Computed values

[r2SCAN+rVV10] Ta0.89Al0.06Zr0.05O2.415 glass (remark: a learned potential made the glass): harmonic cV at 500 K = 0.363 J/g·K, harmonic cV at 600 K = 0.377 J/g·K
[r2SCAN] non-crystalline Fe0.5Co0.36B0.14 (remark: a learned potential made the glass): harmonic cV at 500 K = 0.468 J/g·K, harmonic cV at 600 K = 0.475 J/g·K
[r2SCAN+rVV10] amorphous Ge2Sb2Se4Te (remark: a learned potential made the glass): harmonic cV at 500 K = 0.266 J/g·K, harmonic cV at 600 K = 0.267 J/g·K
[r2SCAN+rVV10] Si0.6Al0.4O1.8 glass (remark: a learned potential made the glass): harmonic cV at 100 K = 0.260 J/g·K, harmonic cV at 150 K = 0.418 J/g·K, harmonic cV at 200 K = 0.552 J/g·K, harmonic cV at 250 K = 0.663 J/g·K, harmonic cV at 300 K = 0.756 J/g·K, harmonic cV at 400 K = 0.894 J/g·K
[r2SCAN+rVV10] In0.61Ga0.39Ox glass (remark: a learned potential made the glass): harmonic cV at 100 K = 0.177 J/g·K, harmonic cV at 150 K = 0.258 J/g·K, harmonic cV at 200 K = 0.320 J/g·K, harmonic cV at 250 K = 0.366 J/g·K, harmonic cV at 300 K = 0.399 J/g·K, harmonic cV at 400 K = 0.441 J/g·K
[r2SCAN+rVV10] H-Si-B-C glass (37 at.% Si, 18 at.% B and 5 at.% C, balance H, 2.195 g/cc) (remark: a learned potential made the glass; the alloy has partly unmixed): harmonic cV at 500 K = 1.28 J/g·K, harmonic cV at 600 K = 1.38 J/g·K
[r2SCAN+rVV10] amorphous In71W16Zn13 oxide (remark: a learned potential made the glass): harmonic cV at 500 K = 0.412 J/g·K, harmonic cV at 600 K = 0.424 J/g·K
[r2SCAN+rVV10] Ti0.61Ta0.33Nb0.06O2.195 glass (remark: a learned potential made the glass): harmonic cV at 500 K = 0.540 J/g·K, harmonic cV at 600 K = 0.561 J/g·K
[r2SCAN] non-crystalline Fe0.36Co0.34B0.3 (remark: a learned potential made the glass): harmonic cV at 100 K = 0.220 J/g·K, harmonic cV at 150 K = 0.325 J/g·K, harmonic cV at 200 K = 0.395 J/g·K, harmonic cV at 250 K = 0.441 J/g·K, harmonic cV at 300 K = 0.473 J/g·K, harmonic cV at 400 K = 0.511 J/g·K
[r2SCAN+rVV10] Hf0.85Zr0.15Ox glass (remark: a learned potential made the glass): harmonic cV at 100 K = 0.119 J/g·K, harmonic cV at 150 K = 0.179 J/g·K, harmonic cV at 200 K = 0.226 J/g·K, harmonic cV at 250 K = 0.262 J/g·K, harmonic cV at 300 K = 0.287 J/g·K, harmonic cV at 400 K = 0.320 J/g·K
[r2SCAN+rVV10] amorphous Ge40S21Te21Se18 (remark: a learned potential made the glass): harmonic cV at 100 K = 0.216 J/g·K, harmonic cV at 150 K = 0.261 J/g·K, harmonic cV at 200 K = 0.284 J/g·K, harmonic cV at 250 K = 0.297 J/g·K, harmonic cV at 300 K = 0.305 J/g·K, harmonic cV at 400 K = 0.313 J/g·K
[r2SCAN+rVV10] Ge0.32Te0.2S0.48 glass (remark: a learned potential made the glass): harmonic cV at 100 K = 0.225 J/g·K, harmonic cV at 150 K = 0.284 J/g·K, harmonic cV at 200 K = 0.318 J/g·K, harmonic cV at 250 K = 0.340 J/g·K, harmonic cV at 300 K = 0.353 J/g·K, harmonic cV at 400 K = 0.367 J/g·K